First-principles data

Within r2SCAN, CuHg2InS4 (copper mercury indium sulfide) (Pmn2_1, no. 31) (at 300 K) is found to have an upper cut-off frequency enclosing 50% of the integrated spectral thermal conductivity κ(ω) of 25 1/cm and an upper cut-off frequency enclosing 90% of the integrated spectral thermal conductivity κ(ω) of 95 1/cm.

Sr6YMn(BO3)6 (P-1, no. 2) (at 300 K) was studied in r2SCAN+U, where its upper cut-off frequency enclosing 50% of the integrated spectral thermal conductivity κ(ω) equals 55 1/cm and its upper cut-off frequency enclosing 90% of the integrated spectral thermal conductivity κ(ω) equals 150 1/cm.